Computed values

With r²SCAN, we obtain for Na$_{4}$BeAlSi$_{4}$O$_{12}$Cl (I$\bar{4}$, no. 82) an ε(0) of 4.8.
With r²SCAN, we obtain for Cu$_{2}$CdO$_{4}$ (I4$_{1}$/amd, no. 141) an ε(0) of 14.6.
With r²SCAN, we obtain for La$_{2}$MgZnSe$_{5}$ (Cmc2$_{1}$, no. 36) an ε(0) of 19.1.
Calculations on Mg$_{5}$S$_{4}$Se (C2/m, no. 12) with GGA-PBEsol yield an ε(0) of 15.6.
With r²SCAN, we obtain for Si$_{3}$CO$_{8}$ (C2, no. 5) an ε(0) of 3.9.
Calculations on SnP2Se6 (R3) with r2SCAN and r2SCAN+rVV10 yield an ε(0) of 12.0.
With r²SCAN, we obtain for Ca$_{2}$MgAsP (Cmc2$_{1}$, no. 36) an ε(0) of 14.5.
Calculations on weberite-type Dy$_{3}$TaO$_{7}$ (C222$_{1}$, no. 20) with r²SCAN yield an ε(0) of 22.0.